Formula & Space group & Theory & Result \\
\hline
cubic Ca$_3$PCl$_3$ & - & a calculation of masses (PBEsol's bands fitted to HSE06's, without spin-orbit coupling) & HSE06 Fermi surface complexity factor for electrons 3.7; n-type DOS effective mass m$_d$* at the HSE06 level 1.26 m_0; minimum eigenvalue of the electron effective mass tensor at the HSE06 level 0.53 m_0; HSE06 electron effective mass along the heaviest direction 0.53 m_0; minimum vertical separation between the two lowest conduction bands near the CBM (HSE06) 0.00 eV; assured HSE06 conduction-band complexity factor 3.7 \\
MgZn3O4 & Pm-3m & HSE & HSE06 Fermi surface complexity factor for electrons 1.0; n-type DOS effective mass m$_d$* at the HSE06 level 0.25 m_0; minimum eigenvalue of the electron effective mass tensor at the HSE06 level 0.25 m_0; HSE06 electron effective mass along the heaviest direction 0.25 m_0; assured HSE06 conduction-band complexity factor 1.0; assured conduction-band density of states effective mass at the HSE06 level 0.25 m_0 \\